DFT results

crystal, symmetry, theory, result
Bi2Sb2Se3STe2, Pm, PET-MAD-S 1.6+D3(BJ) (machine-learned potential), volume of the conventional unit cell (10 atoms) 292.2 Å³
C12H12Cl12, P-1, r2SCAN+rVV10, volume of the unit cell (36 atoms) 493.6 Å³; volume per atom 13.71 Å³
BeHgZnTe3, P3m1, r2SCAN meta-GGA, cell volume 171.9 Å³; number of formula units Z 1; volume per atom 28.65 Å³
Ba4CaS5, I4/mmm, DFT (PBEsol), volume of the conventional unit cell 602.3 Å³; number of atoms in the cell 20